DFT results

[r2SCAN + spin-orbit coupling] AgMn2Te4 (Fd-3m): orbital moments (spins along a, Mn) = 0.041 μB, orbital moments (spins along a, Te) = 0.021 μB
[DFT (r2SCAN)] Cr7C5 (C2/m): formation energy = 0.04 eV per atom
[DFT (r2SCAN)] Sc4MgCu2Ag (R-3m): absorption of a small sphere in water (400 to 700 nm) = 23 μm²/μm³, absorption of a small sphere in water (700 to 1350 nm) = 9.5 μm²/μm³
[r2SCAN+rVV10] Cd2AuInTe4 (Pmn21): shear modulus = 14 GPa, Young's modulus = 39 GPa